Computed values

hexagonal SmPO4 was studied in HSE06 (remark: 4f levels left out), where its calculated lowest direct bandgap equals 7.16 eV.
La3GeSi (Pmmn) was studied in r2SCAN, where its B0 equals 49 GPa.
Within r2SCAN, RbCr3S3 (P63/m, #176) (at T = 600 K) is found to have a median speed of heat-carrying phonons along the lowest-κ direction of 1.3 km/s and a median lifetime of heat-carrying phonons along the direction of lowest thermal conductivity of 7.8 ps.
Within r²SCAN+rVV10, C4H6ClLiO6 (P-1, #2) is found to have an absolute value of the nuclear quadrupole coupling constant of chlorine of 3.21 MHz and a max. NQR freq. (Cl) of 1.81 MHz.
Cs3Sr2UTe6 (C2/m) was studied in r²SCAN+rVV10, where its root mean square displacement (RMSD) of U along the crystallographic a axis at 298 K equals 0.100 Å, its rms displacement u_rms of U along [010] at T = 298 K equals 0.098 Å, its root-mean-square displacement of uranium along the c axis at 298 K equals 0.107 Å, its root mean square displacement (RMSD) of Te along the crystallographic a axis at 298 K equals 0.124 Å, its rms displacement u_rms of Te along [010] at T = 298 K equals 0.123 Å and its root-mean-square displacement of tellurium along the c axis at 298 K equals 0.124 Å.
Sr3IrSb3 (C2/m) was studied in r²SCAN+rVV10, where its ρλ product along the least favorable axis equals 135 ×10⁻¹⁶ Ω m².
Within r2SCAN, Cs2H4AsPO8 (C2) (remark: doubtful) is found to have a directionally averaged hole effective mass (harmonic mean) of 5.729 m0.
Within r2SCAN, the (001) facet of MgSc2SnN4 (I4/mmm, #139) (remark: may be polar) is found to have a γ_surf of 1.23 J m⁻².